Simulation summary

Within DFT-LDA, Bi2Ti4O11 [C2/m] is found to have a formation enthalpy of -2.80 eV/atom. Pb6SeSTe4 [C2/m] was studied in r2SCAN meta-GGA, where its formation enthalpy equals -0.56 eV/atom. Within RPA@r2SCAN, GeLi<sub>8</sub> [I4/mmm] is found to have a formation enthalpy of -0.13 eV/atom. C<sub>7</sub>H<sub>6</sub>ClNO<sub>2</sub> [P-1] was studied in r2SCAN+rVV10, where its formation enthalpy equals -0.26 eV/atom. Na2AcYS4 [P2/m] was studied in LDA+SOC (remark: doubtful: it includes the strain energy of another functional's geometry), where its formation enthalpy equals -1.90 eV/atom. Within r2SCAN+rVV10, GeO<sub>2</sub>Y<sub>2</sub> [I4/mmm] is found to have a formation enthalpy of -2.71 eV/atom. Within r2SCAN meta-GGA, IrLaPRhSn [P4/nmm] is found to have a formation enthalpy of -0.97 eV/atom. CaMgN<sub>4</sub>Si<sub>2</sub> [I-4] was studied in r2SCAN meta-GGA, where its formation enthalpy equals -1.33 eV/atom. Co<sub>2</sub>CuO<sub>7</sub>Rb<sub>4</sub> [P-1] was studied in r2SCAN+U, where its formation enthalpy equals -1.28 eV/atom. Within r2SCAN+rVV10, RbAg2SbSe4 [I-42m] is found to have a formation enthalpy of -0.43 eV/atom. TiAgAl3 [P3m1] was studied in SevenNet-l3i5 (machine-learned potential), where its formation enthalpy equals -0.08 eV/atom. BaSe (barium selenide) [R3m] was studied in r2SCAN+rVV10, where its formation enthalpy equals -2.31 eV/atom. Experiment gives BaSe (Fm-3m) a formation enthalpy of -89 kcal/mol, or -1.93 eV/atom (298.15 K). Cd4ZnSe5 [R-3m] was studied in SevenNet-l3i5 (machine-learned potential), where its formation enthalpy equals -0.46 eV/atom. Within r2SCAN meta-GGA, CrGaNi<sub>2</sub> [P4/mmm] is found to have a formation enthalpy of -0.19 eV/atom. BaCl<sub>6</sub>Os [R-3m] was studied in r2SCAN+rVV10, where its formation enthalpy equals -1.54 eV/atom. Al<sub>4</sub>CoNiPt<sub>2</sub> [Pmmm] was studied in rVV10, where its formation enthalpy equals -0.74 eV/atom. IrSbScTe<sub>5</sub> [P2<sub>1</sub>/m] was studied in r2SCAN+rVV10, where its formation enthalpy equals -0.58 eV/atom. ADP (ammonium dihydrogen phosphate) [I-42d] was studied in r2SCAN+rVV10, where its formation enthalpy equals -1.29 eV/atom. In the lab, NH6PO4 (I-42d) shows a formation enthalpy of -346.75 kcal/mol (298 K). Within HSE06 hybrid DFT, AlSiY [I4<sub>1</sub>md] (remark: doubtful: it includes the strain energy of another functional's geometry) is found to have a formation enthalpy of -0.69 eV/atom. Within LAK, Al<sub>5</sub>Co<sub>2</sub> [P6<sub>3</sub>/mmc] is found to have a formation enthalpy of -0.28 eV/atom. Experiment gives Al5Co2 (P63/mmc) a formation enthalpy of -70 kcal/mol (hexagonal). Within r2SCAN meta-GGA, Sr4Pd2Al3 [C2/m] is found to have a formation enthalpy of -0.46 eV/atom. Co<sub>2</sub>Sn<sub>3</sub> [P-4c2] was studied in SCAN (remark: doubtful: it includes the strain energy of another functional's geometry), where its formation enthalpy equals 0.14 eV/atom. BiCa<sub>2</sub>F [P4/nmm] was studied in r2SCAN meta-GGA, where its formation enthalpy equals -2.20 eV/atom. Within r2SCAN meta-GGA, Al<sub>4</sub>Fe<sub>4</sub>Si [P4/m] is found to have a formation enthalpy of -0.20 eV/atom.